First-principles data

Compound & Symmetry & Case & Functional & Workfunction [eV] \\
\hline
calcium iridium boride CaIr$_{3}$B$_{2}$ & P6/mmm & (21-30) facet & r²SCAN & 3.87 \\
NbAs & I41md & (110) surface & GGA-PBEsol & 4.05 \\